{"compound": "VTaNaO5", "space_group": "C2/c, #15", "method": "r2SCAN+U", "energy above the convex hull [meV per atom]": 62, "mass per unit volume [g/cc]": 5.30, "heat of formation with spin-orbit effects included [eV per atom]": -2.735}